With r2SCAN+rVV10, we obtain for the Ba₃SiO₅(112) [I4/mcm]/MgTiO₃(10-14) [R-3] interface a shortest interatomic distance across the interface of 1.88 Å.
With r2SCAN+rVV10, we obtain for I4/mmm NbGa3(101) on Pnnm CaBr2(010) a shortest interatomic distance across the interface of 2.61 Å and an interface dipole Δ of -0.28 eV.
With r2SCAN+rVV10, we obtain for the ThRh₃(100) [Pm-3m]/AuBr(001) [P4₂/ncm] interface a shortest interatomic distance across the interface of 2.64 Å and an interface dipole Δ of -0.0452 eV.
With r2SCAN+rVV10, we obtain for I-42m Cu2CdGeTe4(110) on I-42d SiO2(100) a shortest interatomic distance across the interface of 1.86 Å.
With r2SCAN+rVV10, we obtain for the Mn₂Au(001) [I4/mmm]/CaTe(100) [Fm-3m] interface a shortest interatomic distance across the interface of 3.33 Å and an interface dipole Δ of 1.36 eV.
Calculations on the Nb₃Sn(111) [Pm-3n]/SrZn₂As₂(0001) [P-3m1] interface with r2SCAN+rVV10 yield a shortest interatomic distance across the interface of 2.59 Å and an interface dipole Δ of -0.594 eV.
Calculations on R-3m Bi(0001) on F-43m AlAs(110) with r2SCAN+rVV10 yield a shortest interatomic distance across the interface of 2.93 Å and an interface dipole Δ of -0.53 eV.
With r2SCAN+rVV10, we obtain for Im-3m Mo(110) on Fm-3m CaF2(111), fit 3 a shortest interatomic distance across the interface of 2.37 Å and an interface dipole Δ of 1.36 eV.
Calculations on the CrB₄(100) [Pnnm]/Zn₂SnO₄(001) [Imma] [spinel (100)] interface with r2SCAN+rVV10 yield a shortest interatomic distance across the interface of 1.79 Å and an interface dipole Δ of -0.297 eV.
Calculations on the AuSn₄(010) [Ccce]/NaI(100) [Fm-3m] interface with r2SCAN+rVV10 yield a shortest interatomic distance across the interface of 3.05 Å and an interface dipole Δ of 0.43 eV.
With r2SCAN+rVV10, we obtain for Pm-3m ZrRu(110) on Pbcn CaNb2O6(100) a shortest interatomic distance across the interface of 2.13 Å and an interface dipole Δ of 3.78 eV.
Calculations on the VTc(110) [Pm-3m]/TiS₂(0001) [P-3m1] interface with r2SCAN+rVV10 yield a shortest interatomic distance across the interface of 2.31 Å and an interface dipole Δ of -1.06 eV.
Calculations on the ZrO₂(100) [P4₂/nmc]/C(110) [Fd-3m] interface, fit 3 with r2SCAN+rVV10 yield a shortest interatomic distance across the interface of 1.49 Å.
With r2SCAN+rVV10, we obtain for the Sn(101) [I4₁/amd]/NbAs(001) [I4₁md] interface, fit 4 a shortest interatomic distance across the interface of 2.87 Å.
Calculations on P63mc Ru7B3(11-20) on Pmc21 ScAlN2(010) [wurtzite (10-10)] with r2SCAN+rVV10 yield a shortest interatomic distance across the interface of 1.45 Å and an interface dipole Δ of 2.18 eV.
With r2SCAN+rVV10, we obtain for P21/m Nb2Se3(10-1) on P212121 As2O5(101) a shortest interatomic distance across the interface of 1.93 Å and an interface dipole Δ of -2.20 eV.
Calculations on R-3c Ni3C(01-12) on Pmc21 AlGaN2(010) [wurtzite (10-10)] with r2SCAN+rVV10 yield a shortest interatomic distance across the interface of 1.91 Å and an interface dipole Δ of 0.0171 eV.
With r2SCAN+rVV10, we obtain for the Ti₃B₄(001) [Immm]/AgAuF₄(101) [I4/mcm] interface a shortest interatomic distance across the interface of 1.94 Å and an interface dipole Δ of -3.10 eV.
Calculations on C2/m Ta2Te3(20-1) on I-42d AgInS2(101) with r2SCAN+rVV10 yield a shortest interatomic distance across the interface of 2.92 Å and an interface dipole Δ of -0.51 eV.
With r2SCAN+rVV10, we obtain for the HfC(100) [Fm-3m]/ScN(100) [Fm-3m] interface a shortest interatomic distance across the interface of 2.26 Å and an interface dipole Δ of 0.74 eV.
Calculations on the Au(110) [Fm-3m]/In₂O₃(110) [Ia-3] interface with r2SCAN+rVV10 yield a shortest interatomic distance across the interface of 2.20 Å and an interface dipole Δ of 0.319 eV.
With r2SCAN+rVV10, we obtain for the Ta₄AlC₃(0001) [P6₃/mmc]/CuInSe₂(110) [I-42d] interface a shortest interatomic distance across the interface of 2.60 Å and an interface dipole Δ of 0.17 eV.
With r2SCAN+rVV10, we obtain for the TiRe(110) [Pm-3m]/CdZnTe₂(100) [P-4m2] [zincblende (110)] interface a shortest interatomic distance across the interface of 2.52 Å and an interface dipole Δ of 0.54 eV.
Calculations on the WN(10-12) [P-6m2]/W(110) [Im-3m] interface, fit 4 with r2SCAN+rVV10 yield a shortest interatomic distance across the interface of 2.60 Å.
Calculations on the ErSb(100) [Fm-3m]/HfO₂(100) [Pca2₁] interface with r2SCAN+rVV10 yield a shortest interatomic distance across the interface of 2.11 Å and an interface dipole Δ of -0.15 eV.
Calculations on the YIr₂(100) [Fd-3m]/GaN(11-20) [P6₃mc] interface with r2SCAN+rVV10 yield a shortest interatomic distance across the interface of 2.14 Å and an interface dipole Δ of 0.0637 eV.
Calculations on the ZrPtGe(100) [Pnma]/Ga₂AsP(001) [P-4m2] [zincblende (100)] interface with r2SCAN+rVV10 yield a shortest interatomic distance across the interface of 2.45 Å and an interface dipole Δ of -0.54 eV.
With r2SCAN+rVV10, we obtain for Fm-3m Au(111) on P4/mbm RbAlF4(001) a shortest interatomic distance across the interface of 3.59 Å and an interface dipole Δ of 0.386 eV.
With r2SCAN+rVV10, we obtain for the C(0001) [P6₃/mmc]/LiC(101) [Immm] interface a shortest interatomic distance across the interface of 2.90 Å and an interface dipole Δ of -0.260 eV.
Calculations on Pm-3m ZrRu(100) on I41md TaP(001) with r2SCAN+rVV10 yield a shortest interatomic distance across the interface of 2.61 Å and a contact potential difference (CPD) of -0.555 eV.
Calculations on the Pt₂B(0001) [P6₃/mmc]/ZrO₂(001) [P4₂/nmc] interface with r2SCAN+rVV10 yield a shortest interatomic distance across the interface of 2.05 Å and an interface dipole Δ of 0.710 eV.
With r2SCAN+rVV10, we obtain for the K(110) [Im-3m]/MgO(100) [Fm-3m] interface, fit 2 a shortest interatomic distance across the interface of 3.58 Å and an interface dipole Δ of 0.477 eV.